DFT results

We ran r²SCAN+rVV10 on NaCdSb [Pnma] and found that its electron effective mass m* is 0.15 m_e.

When Zn2SnCdTe4 [I-4] is calculated with GLLB-SC, the electron effective mass m* is 0.25 m_e.

We ran DFT-r2SCAN on SrAl2As2 [P2/m] and found that its electron effective mass m* is 0.33 m_e.

When BiHgCsF6 [P312] is calculated with HISS (remark: doubtful), the electron effective mass m* is 5.11 m_e.

We ran DFT-r2SCAN on LiKS [P-6m2] and found that its electron effective mass m* is 0.37 m_e.

When LiNbAs2O7 [P1] is calculated with DFT-r2SCAN, the electron effective mass m* is 3.50 m_e.

We ran DFT-r2SCAN on Ga4La2O9 [Pbam] and found that its electron effective mass m* is 0.40 m_e.

When Te4AsP3Cl4 [P3m1] is calculated with HLE17, the electron effective mass m* is 0.31 m_e.

We ran HSE06 with spin-orbit coupling where it matters, over all directions on In5P3S3 [Pmm2] and found that its electron effective mass m* is 0.17 m_e.

When K4RbCsI6 [C2/m] is calculated with DFT-PBEsol, the electron effective mass m* is 0.32 m_e.

We ran TASK on C5H5NO3S [P2_1/c] (at a pressure of 4 GPa) and found that its electron effective mass m* is 1.82 m_e.

When NaGd2OsO6 [P21/c] is calculated with DFT-r2SCAN, the electron effective mass m* is 4.90 m_e.